Calculated properties

r²SCAN gives NaTiSe2 (R-3m) a volume of the unit cell (hexagonal axes) of 254.5 Å³ and a number of formula units Z of 3.
r²SCAN gives B2 AlIr (Pm-3m) a volume of the unit cell (Z = 1) of 26.84 Å³.
GGA-PBEsol gives AlScN2 (P4mm) a volume of the unit cell of 118.6 Å³ and a number of atoms in the cell of 12.
r²SCAN gives MoTa4 (I4/mmm) a volume of the unit cell (Z = 2) of 174.8 Å³.
r²SCAN+rVV10 predicts that rock-salt MgSe has a volume of the unit cell of 162.0 Å³ and a number of formula units Z of 4.
GGA-PBEsol gives Mg4AgPt3Sb4 (P-43m) a volume of the unit cell (12 atoms) of 252.7 Å³ and a volume per atom of 21.06 Å³.
r²SCAN gives Ag3AsS4 (P-43m) a volume of the unit cell of 182.3 Å³ and a number of formula units Z of 1.
DFT-LDA predicts that InGaAl2N4 (I-4) has a volume of the unit cell (16 atoms) of 183.8 Å³.
r²SCAN predicts that ZnNaAsO4 (P63) has a volume of the unit cell (42 atoms) of 572.5 Å³ and a volume per atom of 13.63 Å³.
HSE gives AuYSrSeTe2 (Cmcm) a volume of the unit cell (Z = 4) of 685.2 Å³.
DFT-LDA predicts that Zn3HgCdSe5 (Imm2) has a volume of the unit cell of 481.5 Å³, a number of formula units Z of 2 and a volume per atom of 24.08 Å³.
r²SCAN predicts that Cr2Rh6Ir (C2/m) has a volume of the unit cell of 246.6 Å³ and a number of formula units Z of 2.
r²SCAN predicts that Ta2Ti (P42/mnm) has a volume of the unit cell of 531.9 Å³ and a number of formula units Z of 10.
r²SCAN gives In5Pt (I4/mcm) a volume of the unit cell (24 atoms) of 555.0 Å³.
vdW-DF gives W2S3Se (Pm) a volume of the unit cell of 124.3 Å³, a number of formula units Z of 1 and a volume per atom of 20.72 Å³.
GGA-PBEsol predicts that Zn3S2Se (I-4m2) has a volume of the unit cell of 242.7 Å³ and a number of formula units Z of 2.